First-principles data

With PBEsol, we obtain for ThFeCoSi2 (space group I-4m2, #119) a unit-cell volume of 152.1 Å³ and a number of atoms in the cell of 10.
Calculations on NaNCO (space group Cmcm, #63) with vdW-DF3-opt2 yield a unit cell volume (Z = 4) of 225.0 Å³.
Calculations on Rb4NpI7 (space group C2/m, #12) with r2SCAN+U yield a volume of the conventional unit cell (24 atoms) of 1358 Å³.
With PBE, we obtain for TaNbS5 (space group Pm, #6) a volume of the unit cell of 173.1 Å³ and a number of formula units Z of 1.
Calculations on Li2ZnSe2 (space group P3m1, #156) with r2SCAN+rVV10 yield a conventional cell volume (Z = 1) of 93.75 Å³.
Calculations on cupromolybdite (Cu3Mo2O9) with r2SCAN+U yield a volume of the conventional unit cell of 776.7 Å³ and a number of atoms in the cell of 56.
Calculations on wurtzite HgTe (space group P63mc, #186) with PBEsol yield a volume of the unit cell (Z = 2) of 139.0 Å³ and a volume per atom of 34.75 Å³.
With mBEEF, we obtain for MgCoSb (space group F-43m, #216) a conventional cell volume (12 atoms) of 211.5 Å³ and a volume per atom of 17.62 Å³.
Calculations on PdB (space group P4/nmm, #129) with AM05 yield a volume of the conventional unit cell of 43.29 Å³ and a number of formula units Z of 2.
Calculations on Li2MgSiSe3S (space group P1, #1) with optB88-vdW yield a unit-cell volume of 187.1 Å³ and a number of atoms in the cell of 8.
With r2SCAN, we obtain for Zr6CoAs2 (space group P-62m, #189) a unit cell volume of 174.2 Å³ and a number of formula units Z of 1.
Calculations on Ru with EAM (force field) yield a unit cell volume (2 atoms) of 27.16 Å³ and a volume per atom of 13.58 Å³.
Calculations on β-cristobalite-type GeO2 (space group I-42d, #122) with PBEsol+D3 yield a unit cell volume of 180.1 Å³ and a number of atoms in the cell of 12.
With r2SCAN, we obtain for Ge3Si5 (space group Cm) a volume of the unit cell of 336.0 Å³ and a number of formula units Z of 2.
With PBEsol, we obtain for V2GaC (space group R-3m, #166) a unit cell volume (hexagonal axes, Z = 3) of 140.5 Å³.
Calculations on LaBrI2 (space group P21/m, #11) with HSE06 yield a unit-cell volume of 296.6 Å³ and a number of formula units Z of 2.